Computed values

crystal, space group, theory, Curie-Weiss temperature θ_CW [K]
CaLa2FeO6, "C2/m, #12", r2SCAN+U, -24
WO2F, "Pc, #7", r2SCAN+U, 165
RbCo2ScBr8, "C2/m, #12", r2SCAN+U+rVV10, -4.1
TlMnInBr4, "P2_1/m, #11", r2SCAN+U+rVV10, -6.3
CaYMo2O6, "Pm, #6", r2SCAN+U, -100
CsGdO2, R-3m, r2SCAN, -23
LiSrGdSe3, C2/m, r2SCAN+rVV10, -11
LiGd3SiS7, "P6_3, #173", r2SCAN, -7.2
ZnVO(SeO3)2, P21/c, r2SCAN+U, -0.95
LiGdTe2, "R-3m, #166", r2SCAN+rVV10, -8.6
C6H4Cl2MnN2, "P2_1/c, #14", r2SCAN+rVV10, -23
Bi2RuO5, "P2_1/c, #14", r2SCAN, -415